Computed values

When Sc4Pd2InGa in R-3m is calculated with DFT (r2SCAN), the nearest neighbours (Sc–Ga) is 2.82 Å, the nearest neighbours (Sc–Pd) is 2.85 Å and the nearest neighbours (Sc–In) is 2.96 Å.
When TbH3 in P-3c1 is calculated with DFT (r2SCAN), the nearest neighbours (H–H) is 2.13 Å and the nearest neighbours (Tb–H) is 2.15 Å.
We ran DFT (r2SCAN) on NbV3Pd12 in P4/mmm and found that its nearest neighbours (V–Pd) is 2.67 Å, its nearest neighbours (Nb–Pd) is 2.75 Å and its nearest neighbours (Pd–Pd) is 2.75 Å.
We ran DFT (r2SCAN) on ScMg2Au2 in Pmmn and found that its nearest neighbours (Mg–Au) is 2.77 Å and its nearest neighbours (Sc–Au) is 2.80 Å.
We ran DFT (r2SCAN) on NpAm4O10 in I4/mmm and found that its nearest neighbours (Np–O) is 2.30 Å and its nearest neighbours (Am–O) is 2.32 Å.
When C8H9NO9Zn in P-1 is calculated with r2SCAN+rVV10, the nearest neighbours (H–O) is 0.97 Å, the nearest neighbours (H–C) is 1.08 Å, the nearest neighbours (N–O) is 1.22 Å, the nearest neighbours (C–O) is 1.24 Å, the nearest neighbours (C–C) is 1.38 Å and the nearest neighbours (Zn–O) is 2.02 Å.
When PdZn5 in P-62m is calculated with DFT (r2SCAN), the nearest neighbours (Zn–Zn) is 2.66 Å and the nearest neighbours (Pd–Zn) is 2.67 Å.
We ran DFT (r2SCAN) on TlFeVSe3 in P21/m and found that its nearest neighbours (Fe–Se) is 2.33 Å, its nearest neighbours (V–Se) is 2.59 Å and its nearest neighbours (Tl–Se) is 3.11 Å.
We ran DFT (r2SCAN) on ScZrCo2Al in Imm2 and found that its nearest neighbours (Co–Co) is 2.23 Å, its nearest neighbours (Co–Al) is 2.53 Å, its nearest neighbours (Zr–Co) is 2.62 Å and its nearest neighbours (Sc–Co) is 2.63 Å.
We ran DFT (r2SCAN) on Ti3NiIr2Zn2Al in Amm2 and found that its nearest neighbours (Ni–Al) is 2.39 Å, its nearest neighbours (Ni–Zn) is 2.44 Å, its nearest neighbours (Ir–Al) is 2.61 Å and its nearest neighbours (Ti–Ir) is 2.66 Å.
When Na3TlTh2Te6 in C2/m is calculated with r2SCAN+rVV10, the nearest neighbours (Th–Te) is 2.97 Å, the nearest neighbours (Na–Te) is 3.15 Å and the nearest neighbours (Tl–Te) is 3.36 Å.
We ran r2SCAN+rVV10 on SrPtBi3 in Pmn21 and found that its nearest neighbours (Pt–Bi) is 2.73 Å and its nearest neighbours (Sr–Pt) is 3.23 Å.
When BiGaTeCl4 in I-4 is calculated with r2SCAN+rVV10, the nearest neighbours (Ga–Cl) is 2.15 Å and the nearest neighbours (Bi–Te) is 2.97 Å.
We ran r2SCAN+U on Li4MnV3(PO4)4 in Pm and found that its nearest neighbours (P–O) is 1.52 Å, its nearest neighbours (Li–O) is 2.09 Å, its nearest neighbours (V–O) is 2.12 Å and its nearest neighbours (Mn–O) is 2.13 Å.
We ran r2SCAN+rVV10 on AgZnTe2 in I-42d and found that its nearest neighbours (Zn–Te) is 2.61 Å and its nearest neighbours (Ag–Te) is 2.72 Å.
When C15H10AgN5O4 in P21 is calculated with r2SCAN+rVV10, the nearest neighbours (Ag–N) is 2.16 Å.
We ran r2SCAN+rVV10 on Cs2SrGeCl6 in Fm-3m and found that its nearest neighbours (Ge–Cl) is 2.63 Å, its nearest neighbours (Sr–Cl) is 2.81 Å and its nearest neighbours (Cs–Cl) is 3.85 Å.
We ran DFT (r2SCAN) on CaNiAs in P63/mmc and found that its nearest neighbours (Ni–As) is 2.30 Å and its nearest neighbours (Ca–Ni) is 3.12 Å.
We ran r2SCAN+rVV10 on Cs2TiSb2 in Ibam and found that its nearest neighbours (Ti–Sb) is 2.69 Å and its nearest neighbours (Cs–Sb) is 3.89 Å.
When Am(OH)2Cl in P21/m is calculated with DFT (r2SCAN), the nearest neighbours (O–H) is 0.97 Å, the nearest neighbours (Am–O) is 2.41 Å and the nearest neighbours (H–Cl) is 2.54 Å.
We ran DFT (r2SCAN) on La2Ru3 in Fdd2 and found that its nearest neighbours (Ru–Ru) is 2.44 Å and its nearest neighbours (La–Ru) is 2.84 Å.
When trigonal KLiSO4 is calculated with DFT (r2SCAN), the nearest neighbours (S–O) is 1.48 Å, the nearest neighbours (Li–O) is 1.90 Å and the nearest neighbours (K–O) is 2.84 Å.
When Sr2Ag6Al3 in R-3c is calculated with DFT (r2SCAN), the nearest neighbours (Ag–Al) is 2.65 Å and the nearest neighbours (Sr–Ag) is 3.29 Å.
We ran r2SCAN+rVV10 on Eu2SI2 in R-3m and found that its nearest neighbours (Eu–S) is 2.98 Å and its nearest neighbours (Eu–I) is 3.19 Å.
We ran DFT (r2SCAN) on Er2AlSi2 in Immm and found that its nearest neighbours (Si–Si) is 2.38 Å, its nearest neighbours (Al–Si) is 2.60 Å and its nearest neighbours (Er–Si) is 2.96 Å.
We ran DFT (r2SCAN) on BaIrOsO6 in Imma and found that its nearest neighbours (Os–O) is 1.86 Å, its nearest neighbours (Ir–O) is 1.94 Å and its nearest neighbours (Ba–O) is 2.91 Å.
We ran DFT (r2SCAN) on MgCdCr4Se8 in F-43m and found that its nearest neighbours (Cr–Se) is 2.55 Å, its nearest neighbours (Mg–Se) is 2.56 Å and its nearest neighbours (Cd–Se) is 2.60 Å.
We ran DFT (r2SCAN) on BaPbBe2F8 in C2/m and found that its nearest neighbours (Be–F) is 1.55 Å, its nearest neighbours (Pb–F) is 2.49 Å and its nearest neighbours (Ba–F) is 2.64 Å.
When SmRu2B2 in Fddd is calculated with DFT (r2SCAN), the nearest neighbours (Ru–B) is 2.06 Å and the nearest neighbours (Sm–B) is 2.84 Å.
When Y5Mg4Cu in P4/mmm is calculated with DFT (r2SCAN), the nearest neighbours (Y–Cu) is 3.06 Å and the nearest neighbours (Y–Mg) is 3.27 Å.
We ran DFT (r2SCAN) on Y3MgRhIr2Zn2 in Amm2 and found that its nearest neighbours (Rh–Zn) is 2.62 Å, its nearest neighbours (Mg–Rh) is 2.65 Å, its nearest neighbours (Ir–Zn) is 2.73 Å, its nearest neighbours (Y–Rh) is 2.77 Å and its nearest neighbours (Y–Ir) is 2.89 Å.
We ran DFT (r2SCAN) on SrAg5 in P6/mmm and found that its nearest neighbours (Ag–Ag) is 2.83 Å and its nearest neighbours (Sr–Ag) is 3.29 Å.